Calculations on Sr8RuIrO12 (R-3) with HSE06 (remark: another spin order may be lower) yield a total spin moment per formula unit of 3.00 μB.

Calculations on Zr2Li2P3 (R-3m) with r2SCAN yield a total spin moment per formula unit of 0.00 μB.

With MVS, we obtain for Sn2VHfS8 (P3m1) (remark: another spin order may be lower) a total spin moment per formula unit of 1.00 μB.

With WC, we obtain for Ni7Mn (Cmmm) (remark: another spin order may be lower) a total spin moment per formula unit of 6.88 μB.

Calculations on NiY4S3 (P2/c) with r2SCAN yield a total spin moment per formula unit of 0.00 μB.

Calculations on GeRu2O6 (P-31m) with GAM (remark: another spin order may be lower) yield a total spin moment per formula unit of 2.18 μB.

With r2SCAN, we obtain for ScSbO3 (R-3) a total spin moment per formula unit of 0.00 μB.

With PBEsol, we obtain for Cu2PdAg5Fe (Fmm2) (remark: another spin order may be lower) a total spin moment per formula unit of 3.24 μB.

Calculations on Ba2CuO4 (I4/mmm) with r2SCAN yield a total spin moment per formula unit of 0.00 μB.

With rVV10, we obtain for Pd2USi2 (I4/mmm) a total spin moment per formula unit of 0.00 μB.

With r2SCAN, we obtain for Sr3CaAl2Ir2SbAsO6 (P4mm) a total spin moment per formula unit of 0.00 μB.

Calculations on Cd2CuC10N4O8H14Cl4 (P-1) with r²SCAN+rVV10 yield a total spin moment per formula unit of 1.00 μB.

Calculations on alpha-tetraphosphorus pentasulfide with r2SCAN yield a total spin moment per formula unit of 0.00 μB.

Calculations on AlGa3O6 (P21/c) with r2SCAN yield a total spin moment per formula unit of 0.00 μB.

Calculations on cobalt monosilicide (Pnma) with PBE yield a total spin moment per formula unit of 0.28 μB.

Calculations on Ni2Pd (P-3m1) with PW91 yield a total spin moment per formula unit of 1.61 μB.

Calculations on Ni3ZnO6 (R3) with r²SCAN+U yield a total spin moment per formula unit of 2.0 μB.

Calculations on Zr2CaN3 (P-3m1) with r2SCAN yield a total spin moment per formula unit of 0.00 μB.

With r2SCAN, we obtain for LaCa10Li (P4/mmm) a total spin moment per formula unit of 1.46 μB.

With r2SCAN, we obtain for CaSb (P63/mmc) a total spin moment per formula unit of 0.00 μB.

With HSE06, we obtain for Zn2CdMgO4 (Pmn21) a total spin moment per formula unit of 0.00 μB.

With r2SCAN, we obtain for AuFe2Mn (Fm-3m) a total spin moment per formula unit of 0.00 μB.

Calculations on Sn2Ni2TiSc (R3m) with r2SCAN yield a total spin moment per formula unit of 0.00 μB.

Calculations on FeRuBi2O6 (Pmm2) with LDA (remark: doubtful; another spin order may be lower) yield a total spin moment per formula unit of 3.32 μB.